First-principles data

AM05 predicts that CdMgGe2P4 (I-4) (same cell size and shape as MgCdSi2P4) has a theoretical band gap of 1.33 eV.

HSE06 predicts that LaPbLiSe3 (P2_1/m) has a theoretical band gap of 2.15 eV.

HSE06 predicts that LiNb8O10 (Pmm2) has a theoretical band gap of 0.00 eV.

HISS predicts that Sn6SiO8 (F-43m) has a theoretical band gap of 2.49 eV.

r2SCAN gives Cd2SSe (P-4m2) a theoretical band gap of 1.22 eV.

HSE06 predicts that PdCdCsBr6 (C2) has a theoretical band gap of 1.57 eV.

r²SCAN+rVV10 gives RbHS3 (P2_1) a theoretical band gap of 2.14 eV.

r2SCAN predicts that Ni3Mg2Li (P6_3/mmc) has a theoretical band gap of 0.00 eV.

HSE06 predicts that Ba4Si2Te5Se3 (P1) has a theoretical band gap of 2.18 eV.

DD-r²SCANH predicts that K2Ag2ThS4 (C2/m) has a theoretical band gap of 3.06 eV.

r²SCAN+rVV10 predicts that Nb3CsSb5 (P6/mmm) has a theoretical band gap of 0.00 eV.

B1WC predicts that HgCdTe2 (R3m) has a theoretical band gap of 0.41 eV.

HSE06 predicts that the (100) surface of BaZn2AlGe (I4mm) (6.7 Å film) has a theoretical band gap of 0.00 eV.

HSE06 predicts that YAlTe3 (Ama2) has a theoretical band gap of 1.62 eV.

r2SCAN gives Zn5Ta3Ba (P2/c) a theoretical band gap of 0.00 eV.

r2SCAN gives Ga2Ni2ScLa (P-3m1) a theoretical band gap of 0.00 eV.